Within r2SCAN meta-GGA, AuPd2W [R-3m, no. 166] is found to have a L* of 81, a CIE 1976 a* coordinate of 2, a colour coordinate b* of 1 and a CIELAB chroma C* of 3. Zr3Gd4O12 [P-1, no. 2] was studied in r²SCAN and HSE06, where its static dielectric constant κ equals 20.6. Within r2SCAN meta-GGA, SnFe7N2 [P4/mmm, no. 123] is found to have an absorptive part ε2 of the interband dielectric function averaged from 800 to 2500 nm of 44. Within r2SCAN meta-GGA, AgRuLa4 [C2/c, no. 15] is found to have a La 5d projected DOS at the Fermi level (states/eV per La atom) of 1.15, a La 4f projected DOS at the Fermi level (states/eV per La atom) of 0.094, a Ru 4d projected DOS at the Fermi level (states/eV per Ru atom) of 0.21 and an Ag 4d projected DOS at the Fermi level (states/eV per Ag atom) of 0.060.